DFT results

PBEsol+DMFT run on Co8 Nb2 Ta1 W1 (P3m1) finished: electronic specific heat coefficient = 58.44 mJ/(mol K²)
PBEsol+DMFT run on B1 Mn1 (Cmcm), biaxially strained by +1.6% in the (010) plane finished: electronic specific heat coefficient = 22.26 mJ/(mol K²); vs observed: unstrained B1 Mn1 (Pnma): Sommerfeld coefficient 5.48 mJ/(mol K²)
r2SCAN+rVV10 run on Al2 Ga1 Te3 (C2/m) finished: 50 K vibrational entropy = 37.8 J/(mol K), 100 K vibrational entropy = 90.0 J/(mol K), 200 K vibrational entropy = 169.2 J/(mol K), 298 K vibrational entropy = 222.6 J/(mol K), 600 K vibrational entropy = 323.4 J/(mol K), 1000 K vibrational entropy = 398.4 J/(mol K)
PBEsol+DMFT run on FeSi (Pm-3m) finished: electronic specific heat coefficient = 1.916 mJ/(mol K²); vs observed: FeSi (cubic, P213): Sommerfeld coefficient 5.1 mJ/(mol K²) (linear term below 0.1 K, from defect-induced carriers)
r2SCAN meta-GGA run on AgFeS2 (I-42d) finished: C_v(50 K) = 32.4 J/(mol K), C_v(100 K) = 57.6 J/(mol K), C_v(200 K) = 82.8 J/(mol K), C_v(298 K) = 91.2 J/(mol K), C_v(600 K) = 97.6 J/(mol K), C_v(1000 K) = 98.8 J/(mol K)
PBEsol+DMFT run on Ir1 Ni1 Pd4 (Amm2) finished: electronic specific heat coefficient = 20.160 mJ/(mol K²)
PBEsol+DMFT run on NiInAs (P4/nmm) finished: electronic specific heat coefficient = 3.534 mJ/(mol K²)
r2SCAN+rVV10 run on Bi1 Ca2 Sb1 Zn1 (Cmc21) finished: 50 K vibrational entropy = 33.0 J/(mol K), 100 K vibrational entropy = 85.5 J/(mol K), 200 K vibrational entropy = 159.5 J/(mol K), 298 K vibrational entropy = 207.0 J/(mol K), 600 K vibrational entropy = 292.5 J/(mol K), 1000 K vibrational entropy = 355.5 J/(mol K)
r2SCAN+rVV10 run on AuIn2Te4 (P3m1) finished: formation energy relative to the convex hull = 105 meV atom⁻¹, energy of cohesion = 2.95 eV atom⁻¹, density of states at the Fermi level = 0.27 per eV per atom, bare Sommerfeld coefficient = 4.48 mJ/(mol K²), density = 6.77 g/cc, formation energy per atom including spin-orbit coupling = -0.217 eV atom⁻¹
PET-MAD, harmonic, on a structure that the potential relaxed and DFT didn't run on Ba1 Cu2 W1 (P-3m1) finished: upper edge divided by lower edge of the lowest-frequency gap in the phonon spectrum computed with a machine-learning force field (1 without a gap) = 1.07, MLIP zero-point energy E_ZPE = 21.7 meV atom⁻¹, vibrational contribution to the entropy at T = 298 K (ML potential) = 167.6 J/(mol K)
r2SCAN meta-GGA run on B1 Ge1 Li1 O4 (I-4) finished: C_v(50 K) = 9.1 J/(mol K), C_v(100 K) = 31.5 J/(mol K), C_v(200 K) = 74.9 J/(mol K), C_v(298 K) = 105.7 J/(mol K), C_v(600 K) = 149.1 J/(mol K), C_v(1000 K) = 164.5 J/(mol K)
r2SCAN meta-GGA run on O9 P2 Sn1 Sr2 (C2/c) finished: 50 K vibrational entropy = 21 J/(mol K), 100 K vibrational entropy = 74 J/(mol K), 200 K vibrational entropy = 179 J/(mol K), 298 K vibrational entropy = 266 J/(mol K), 600 K vibrational entropy = 459 J/(mol K), 1000 K vibrational entropy = 624 J/(mol K)
PBEsol+DMFT run on Co1 Rh1 Ru1 (Pmm2) finished: electronic specific heat coefficient = 21.153 mJ/(mol K²)
r2SCAN meta-GGA run on Bi3 Pd13 (Amm2) finished: formation energy relative to the convex hull = 25 meV atom⁻¹, energy of cohesion = 3.94 eV atom⁻¹, density of states at the Fermi level = 0.41 per eV per atom, bare Sommerfeld coefficient = 15.7 mJ/(mol K²), density = 12.47 g/cc, formation energy per atom including spin-orbit coupling = -0.139 eV atom⁻¹
r2SCAN+rVV10 run on Bi2MnS4 (Fd-3m) finished: 50 K vibrational entropy = 41.3 J/(mol K), 100 K vibrational entropy = 100.8 J/(mol K), 200 K vibrational entropy = 195.3 J/(mol K), 298 K vibrational entropy = 259.0 J/(mol K), 600 K vibrational entropy = 376.6 J/(mol K), 1000 K vibrational entropy = 465.5 J/(mol K)
r2SCAN meta-GGA run on Ca3AlP3 (Pnma) finished: C_v(50 K) = 28.0 J/(mol K), C_v(100 K) = 85.4 J/(mol K), C_v(200 K) = 140.0 J/(mol K), C_v(298 K) = 157.5 J/(mol K), C_v(600 K) = 170.1 J/(mol K), C_v(1000 K) = 172.9 J/(mol K)
r2SCAN meta-GGA run on Al2 Pr5 Ru3 (I213) finished: formation energy relative to the convex hull = 3 meV atom⁻¹, density of states at the Fermi level = 0.61 per eV per atom, bare Sommerfeld coefficient = 14.3 mJ/(mol K²), density = 7.23 g/cc
r2SCAN+U run on Sr3YFeO6 (R-3c) finished: C_v(50 K) = 40 J/(mol K), C_v(100 K) = 111 J/(mol K), C_v(200 K) = 196 J/(mol K), C_v(298 K) = 232 J/(mol K), C_v(600 K) = 263 J/(mol K), C_v(1000 K) = 270 J/(mol K)
r2SCAN meta-GGA run on Mg2 P6 Pd21 (Fm-3m) finished: formation energy relative to the convex hull = 2 meV atom⁻¹, energy of cohesion = 4.35 eV atom⁻¹, density of states at the Fermi level = 0.28 per eV per atom, bare Sommerfeld coefficient = 19.4 mJ/(mol K²), density = 9.48 g/cc
PBEsol+DMFT run on Fe1 S6 V2 (C2/m), uniaxial strain ε = +1% along [010] finished: electronic specific heat coefficient = 9.198 mJ/(mol K²)
r2SCAN meta-GGA run on Ag6 Pd2 Pt1 (C2/m) finished: formation energy relative to the convex hull = 26 meV atom⁻¹, energy of cohesion = 3.51 eV atom⁻¹, density of states at the Fermi level = 0.25 per eV per atom, bare Sommerfeld coefficient = 5.31 mJ/(mol K²), density = 11.86 g/cc, formation energy per atom including spin-orbit coupling = -0.042 eV atom⁻¹
PBEsol+DMFT run on Fe1 Ge2 Mn1 (P4/mmm) finished: electronic specific heat coefficient = 15.816 mJ/(mol K²)
r2SCAN meta-GGA run on Ca1 Hf1 O6 W1 (P-31c) finished: C_v(50 K) = 30.6 J/(mol K), C_v(100 K) = 72.0 J/(mol K), C_v(200 K) = 133.2 J/(mol K), C_v(298 K) = 169.2 J/(mol K), C_v(600 K) = 207.0 J/(mol K), C_v(1000 K) = 217.8 J/(mol K)
r2SCAN meta-GGA run on O6 Os1 Pb2 Tl1 (P21/c) finished: formation energy relative to the convex hull = 14 meV atom⁻¹, energy of cohesion = 4.42 eV atom⁻¹, density of states at the Fermi level = 0.20 per eV per atom, bare Sommerfeld coefficient = 4.7 mJ/(mol K²), density = 9.62 g/cc, formation energy per atom including spin-orbit coupling = -1.055 eV atom⁻¹